First-principles data

SrAgScTe3 in C2/m by r2SCAN+rVV10 → electron density-of-states effective mass 0.52 mₑ, N_C (300 K) 9.4e+18 per cm³, energy separation between the two lowest conduction bands 0.40 eV, hole effective mass 0.37 mₑ, density of states effective mass of holes 0.54 mₑ, N_v at 300 K 1e+19 per cm³
potassium thulium yttrium selenide K3Tm2YSe6 in C2/m, #12 by r2SCAN+rVV10 → electron density-of-states effective mass 1.4 mₑ, N_C (300 K) 4.1e+19 per cm³, energy separation between the two lowest conduction bands 0.38 eV, hole effective mass 0.69 mₑ, density of states effective mass of holes 1.4 mₑ, N_v at 300 K 3.9e+19 per cm³
Cm2SBr4 in C2/c, #15 by r2SCAN+rVV10 → electron density-of-states effective mass 31 mₑ, N_C (300 K) 4.4e+21 per cm³, separation between the lowest conduction band and the next one of the same spin 0.00 eV, hole effective mass 1.3 mₑ, density of states effective mass of holes 2.1 mₑ, N_v at 300 K 7.8e+19 per cm³
potassium neodymium terbium sulfide K3NdTb2S6 in C2/m, #12 by r2SCAN+rVV10 → electron density-of-states effective mass 1.4 mₑ, N_C (300 K) 4.1e+19 per cm³, energy separation between the two lowest conduction bands 0.46 eV, hole effective mass 0.91 mₑ, density of states effective mass of holes 1.7 mₑ, N_v at 300 K 5.4e+19 per cm³
manganese aluminum fluoride MnAlF5 in Immm, #71 by r2SCAN+U → electron density-of-states effective mass 0.65 mₑ, N_C (300 K) 1.3e+19 per cm³, separation between the lowest conduction band and the next one of the same spin 0.84 eV, hole effective mass 21 mₑ, density of states effective mass of holes 21 mₑ, N_v at 300 K 2.5e+21 per cm³
cesium indium iodide Cs3InI4 in Cmmm, #65 by r2SCAN+rVV10 → electron density-of-states effective mass 1.4 mₑ, N_C (300 K) 4.2e+19 per cm³, energy separation between the two lowest conduction bands 0.61 eV, hole effective mass 3.6 mₑ, density of states effective mass of holes 7.1 mₑ, N_v at 300 K 4.7e+20 per cm³
silver bismuth niobium oxide AgBi2NbO6 in P21/c, #14 by r2SCAN → electron density-of-states effective mass 0.54 mₑ, N_C (300 K) 1e+19 per cm³, energy separation between the two lowest conduction bands 0.53 eV, hole effective mass 1.2 mₑ, density of states effective mass of holes 1.9 mₑ, N_v at 300 K 6.4e+19 per cm³
sodium strontium plutonium fluoride Na2SrPuF8 in I-4m2, #119 by r2SCAN → electron density-of-states effective mass 25 mₑ, N_C (300 K) 3.1e+21 per cm³, separation between the lowest conduction band and the next one of the same spin 0.01 eV, exchange splitting between the conduction band minima of the two spin channels 0.98 eV, hole effective mass 33 mₑ, density of states effective mass of holes 18 mₑ
silver nickel fluoride AgNi2F6 in P42/mnm, #136 by r2SCAN+U → electron density-of-states effective mass 4.0 mₑ, N_C (300 K) 2e+20 per cm³, separation between the lowest conduction band and the next one of the same spin 3.75 eV, hole effective mass 48 mₑ, density of states effective mass of holes 22 mₑ, N_v at 300 K 2.6e+21 per cm³
C6H17NO2P2 in P-1, #2 by r2SCAN+rVV10 → electron density-of-states effective mass 1.2 mₑ, N_C (300 K) 3.3e+19 per cm³, energy separation between the two lowest conduction bands 0.18 eV, hole effective mass 37 mₑ, density of states effective mass of holes 19 mₑ, N_v at 300 K 2e+21 per cm³
NiP5O14 in P21/c by r2SCAN+U → electron density-of-states effective mass 11 mₑ, N_C (300 K) 9.7e+20 per cm³, separation between the lowest conduction band and the next one of the same spin 0.00 eV, hole effective mass 30 mₑ, density of states effective mass of holes 13 mₑ, N_v at 300 K 1.2e+21 per cm³
LaBr2Cl in P21/m, #11 by r2SCAN+rVV10 → electron density-of-states effective mass 27 mₑ, N_C (300 K) 3.6e+21 per cm³, energy separation between the two lowest conduction bands 0.00 eV, hole effective mass 1.8 mₑ, density of states effective mass of holes 2.6 mₑ, N_v at 300 K 1.1e+20 per cm³